| Formula | Symmetry | Method | Result |
|---|---|---|---|
| CrMn4Co10Si5 | R-3m | r2SCAN | volume of the unit cell (hexagonal axes, Z = 3) 653.4 Å³ |
| TiCu3Ni2 | R3m | OFR2 | unit cell volume (hexagonal axes) 214.0 Å³; number of atoms in the cell 18; volume per atom 11.89 Å³ |
| BiGaO2S | P4mm | MACE-MPA-0 (machine-learned potential) | unit-cell volume 81.65 Å³; number of atoms in the cell 5 |
| Au3Ag4Cu2Bi3 | P3m1 | r2SCAN+D3(BJ) | volume of the unit cell 241.1 Å³; number of formula units Z 1 |
| ZrNi6Al | P4/mmm | rMS-RPBEl | unit-cell volume 95.65 Å³; number of formula units Z 1 |
| La3Sb5O12 | I-43m | r2SCAN | unit cell volume (Z = 4) 1402 Å³ |
| YAlO3 | R-3c | PW91 | unit cell volume (hexagonal axes, 30 atoms) 312.4 Å³; volume per atom 10.41 Å³ |
| K2IrTa3O12 | R-3m | r2SCAN | conventional cell volume (hexagonal axes, Z = 3) 837.0 Å³ |
| Co2GeSi | P2_1 | r2SCAN | cell volume (8 atoms) 89.92 Å³ |
| In2GaTe3 | P-3m1 | PET-OMAD-S (machine-learned potential) | unit cell volume 165.0 Å³; number of formula units Z 1 |
| BaCrHfO6 | P1 | r2SCAN | unit-cell volume 1053 Å³; number of atoms in the cell 72 |
| CsCu2I3 | Cmcm | r2SCAN | unit cell volume (Z = 4) 862.8 Å³ |
| In2Al3P4Sb | R3m | PET-MAD-S 1.6 (machine-learned potential) | conventional cell volume (hexagonal axes) 727.8 Å³; number of formula units Z 3 |
| CuAgSn | R-3m | GAM | unit cell volume (hexagonal axes) 387.4 Å³; number of formula units Z 6 |
| Sc2ZnSnO6 | R3 | r2SCAN+D3(BJ) | conventional cell volume (hexagonal axes, Z = 3) 344.5 Å³ |
| NiGa2SnO6 | P-6m2 | PBEsol | unit cell volume 110.5 Å³; number of atoms in the cell 10 |
| Ru4Sb3AsS4 | P1 | PBEsol | unit cell volume 211.0 Å³; number of atoms in the cell 12 |
| BaSn3Te4 | Cmmm | r2SCAN+rVV10 | conventional cell volume (Z = 2) 556.5 Å³ |
| Ca2AsP5 | Cm | optB88-vdW | unit cell volume 335.8 Å³; number of formula units Z 2; volume per atom 20.99 Å³ |
| Cs2CdGeTe4 | C2 | r2SCAN+rVV10 | unit-cell volume (16 atoms) 657.3 Å³ |
| Sc2PtSn | Pnma | r2SCAN | volume of the conventional unit cell (16 atoms) 336.6 Å³ |
| ZrTi3Co2Pb2 | Pm | r2SCAN | cell volume V (8 atoms) 147.5 Å³ |
| half-Heusler LaPdBi | - | PBE | unit cell volume (12 atoms) 336.6 Å³; volume per atom 28.05 Å³ |
| ZrAg2 | P6/mmm | r2SCAN | cell volume 55.86 Å³; number of formula units Z 1; volume per atom 18.62 Å³ |